{"compound": "TiInC", "space_group": "No. 123", "method": "DFT (r2SCAN)", "total magnetic moment [μB per formula unit]": 0.00}
{"compound": "Cs2BiGaBr6", "space_group": "No. 225", "method": "DFT (r2SCAN)", "net magnetic moment [μB/formula unit]": 0.00}